{"formula": "TlPo", "sg": "Fm3̄m", "xc": "r2SCAN", "E_f [eV per atom]": -0.13}
{"formula": "Na₄MoFe₂As₄", "sg": "P4̄2m", "xc": "r²SCAN+rVV10", "E_f [eV per atom]": -0.42}
{"formula": "B20 ruthenium monosilicide", "xc": "r2SCAN", "E_f [eV per atom]": -0.65, "measured": "RuSi (phase not stated): formation enthalpy -15.9 kcal/mol (298 K)"}
{"formula": "NbPdSi", "sg": "Pnma", "xc": "r2SCAN", "E_f [eV per atom]": -0.71}
{"formula": "W₃MoC₄", "sg": "P6̄m2", "xc": "r2SCAN", "E_f [eV per atom]": -0.17}
{"formula": "CaCd2P2", "sg": "P-3m1", "xc": "PBEsol", "E_f [eV per atom]": -0.59}
{"formula": "UNbB₄", "sg": "Pbam", "xc": "r2SCAN", "E_f [eV per atom]": -0.60}
{"formula": "K₃LaI₃Br₃", "sg": "R3", "xc": "r²SCAN+rVV10", "E_f [eV per atom]": -1.88}
{"formula": "PbO (lead(II) oxide)", "sg": "P4/nmm", "xc": "HSE06", "E_f [eV per atom]": -1.05, "measured": "formation enthalpy -219 kJ/mol (α, tetragonal)"}
{"formula": "Y₃Co₂N₃", "sg": "I4/mmm", "xc": "r2SCAN", "E_f [eV per atom]": -1.24}
{"formula": "NaMn₂₃O₄₈", "sg": "Cmmm", "xc": "r²SCAN+U", "E_f [eV per atom]": -1.75}
{"formula": "Li₆Cu₈Al₁₅", "sg": "P3̄m1", "xc": "r2SCAN", "E_f [eV per atom]": -0.20}